Computed values

| compound | space group | theory | remark | result |
|---|---|---|---|---|
| Fe2Co3Ni3 | P-4m2 | PBE | another spin order may be lower | magnetic moment 11.81 μB/formula unit |
| Fe3C2 | I4/mmm | PBE | another spin order may be lower | net magnetisation 4.25 μB per formula unit |
| In3CdAsSe4 | C2221 | r2SCAN+rVV10 | - | total spin moment 0.00 μB/formula unit |
| AuRb2As | Cmcm | r2SCAN+rVV10 | - | total magnetic moment 0.00 μB per formula unit |
| CuLiO | I4/mmm | HSEsol | - | net magnetisation 0.00 μB per formula unit |
| Mn5SbCo2O12 | C2/m | r2SCAN | another spin order may be lower | magnetic moment per formula unit 24.0 μB |
| Gd2Ni12As7 | P-6 | PBE+U | - | magnetic moment per formula unit 0.00 μB |
| GaGdRb2Si4O12 | C2/c | r2SCAN | - | magnetic moment per formula unit 0.00 μB |
| Zn3V2TeO10 | P21/c | r2SCAN | - | magnetic moment 0.00 μB/formula unit |
| ScInTe3 | P3m1 | optB86b-vdW | - | total magnetic moment per formula unit 0.00 μB |
| BiF3 | P63/mmc | r2SCAN+rVV10 | - | net magnetic moment 0.00 μB per formula unit |
| Mn4ZnSnC2 | P-6m2 | r2SCAN | - | net moment 0.00 μB/formula unit |
| IrMn3Sc2 | C2/m | r2SCAN | the magnetic order is undecided | magnetic moment per formula unit 2.34 μB |
| FeLu2S4 | I41/amd | r2SCAN | - | magnetic moment 0.00 μB/formula unit |
| rhombohedral AlPrO3 | - | HSE06 | other calculations of this phase find no net moment | net magnetisation 2.0 μB per formula unit |
| SF8 | C2/c | r2SCAN | - | total magnetic moment per formula unit 0.00 μB |
| GdPd | Cmcm | AM05 | in its own antiferromagnetic order | total spin moment per formula unit 0.00 μB |
| Ta2Mn3O8 | I41/a | r2SCANh | in its own antiferromagnetic order | magnetic moment 0.00 μB per formula unit |
| AuAsSe | Pca21 | r2SCAN+D4 | - | total magnetic moment 0.00 μB per formula unit |
| Ti3Ru2Ir3Si2O20 | Cmm2 | r2SCAN+U | the magnetic order is undecided | magnetic moment 1.25 μB per formula unit |
| Ti3Nb2Fe7 | P-3m1 | r2SCAN | - | magnetic moment 12.21 μB per formula unit |
| ZnBaSb2 | Pnma | r2SCAN | - | magnetic moment 0.00 μB per formula unit |
| GaZnCsAs2 | I-4m2 | r2SCAN+rVV10 | - | total spin moment 0.00 μB/formula unit |
| D022 TaPd3 | I4/mmm | LDA | - | magnetic moment per formula unit 0.00 μB |